| crystal | symmetry | method | result |
|---|---|---|---|
| Rb2TlSbO4 | I-4 | r2SCAN | hole effective mass m_h* in the (001) plane 4.6 m_e; effective hole mass along the crystallographic c axis 3.8 m_e |
| copper tantalum niobium oxide (Cu3TaNbO8) | P1 | r2SCAN | hole mass along an axis tilted 4° from [1−1−1] 3.7 m_e; hole mass along an axis tilted 22° from [11−1] 8.0 m_e; hole mass along an axis tilted 23° from [1−11] 10 m_e |
| cesium gadolinium mercury sulfide (CsGdHgS3) | Cmcm | r2SCAN+rVV10 | effective mass of holes in the a direction 0.72 m_e; effective hole mass along the crystallographic c axis 2.0 m_e; m_h* along b 3.5 m_e |
| zirconium tin chloride (ZrSnCl6) | P-31c | r2SCAN+rVV10 | hole effective mass m_h* in the (001) plane 4.0 m_e; effective hole mass along the crystallographic c axis 3.0 m_e |
| sodium iridium chloride (NaIrCl4) | C2/m | r2SCAN+rVV10 | m_h* along b 1.9 m_e; valence-band hole effective mass at an angle of 5° to c 2.5 m_e; hole effective mass m_h* at 5° from the (100) normal 9.1 m_e |
| rubidium zirconium fluoride (Rb2ZrF6) | P-3m1 | r2SCAN | hole effective mass m_h* in the (001) plane 20 m_e; effective hole mass along the crystallographic c axis 8.9 m_e |
| NaHfAsSe | R3m | r2SCAN | hole effective mass m_h* in the (001) plane 0.26 m_e; effective hole mass along the crystallographic c axis 4.9 m_e |
| Ge2BrCl3 | C2/m | r2SCAN+rVV10 | hole effective mass m_h* at 13° from the (100) normal 1.1 m_e; m_h* along b 4.0 m_e; valence-band hole effective mass at an angle of 13° to c 5.0 m_e |
| C4H6CuO6 | P21/c | r2SCAN+rVV10 | valence-band hole effective mass at an angle of 10° to c 5.6 m_e; m_h* along b 10 m_e; hole effective mass m_h* at 10° from the (100) normal 20 m_e |
| cesium uranium oxide (Cs6UO6) | R-3 | r2SCAN+rVV10 | hole effective mass m_h* in the (001) plane 2.8 m_e; effective hole mass along the crystallographic c axis 2.2 m_e |
| Rb3AgF4 | Pmn21 | r2SCAN | effective hole mass along the crystallographic c axis 4.1 m_e; m_h* along b 4.2 m_e; effective mass of holes in the a direction 17 m_e |
| C12H9ClN2O4 | P-1 | r2SCAN+rVV10 | hole effective mass m_h* at 4° from the (100) normal 3.3 m_e; hole mass along an axis tilted 18° from [011] 7.2 m_e; hole mass m_h at 23° off the b-axis 24 m_e |